crystal, space group, method, effective density of valence states at 300 K [per cm³], distance to the next valence band of its spin [eV], distance to the valence top of the other spin [eV]
rhombohedral Cs2ScPu3O12, "R-3m, no. 166", r²SCAN, 6.3e+20, 0.00, 0.75